r2SCAN run on LiHfS2 (P63/mmc), wavelength: 633, thickness: 10 finished: redness a* = -7, yellowness b* = -3, chroma C* = 8, share of sunlight that a flat surface absorbs = 70 %, transmittance of daylight through a film 10 nm thick = 72 %, width of the hyperbolic range of photon energy = 0.71 eV